Computed values

Nb2Pd3Se8 (space group Pbam) was studied in HSE06, where its calculated band-gap energy equals 1.07 eV.
Within r2SCAN+rVV10, ZrCu2Zn (space group Fm-3m) is found to have an E_form of -0.25 eV per atom.
KCuSc2S4 (space group Cmcm) was studied in r2SCAN+rVV10, where its D_calc equals 3.34 g/cm³, its signed distance to the hull of all other phases (positive above) equals 5 meV/atom and its cohesive energy per atom equals 5.01 eV per atom.
Within PBE, Ag2HgSnS4 (space group I-4) is found to have a D_calc of 5.41 g/cm³, a signed distance to the hull of all other phases (positive above) of -17 meV/atom, a cohesive energy per atom of 2.82 eV per atom and a density of states at the Fermi energy of 0.003 per eV per atom. In experiments on Ag2HgSnS4 (orthorhombic), the density is 5.774 g/cm³ (calculated from lattice parameters, X-ray).